| formula | space group | theory | total magnetic moment [μB/formula unit] |
|---|---|---|---|
| KInBr2 | P4/mmm | r2SCAN+rVV10 | 0.00 |
| BiAuO2 | Immm | r²SCAN | 0.00 |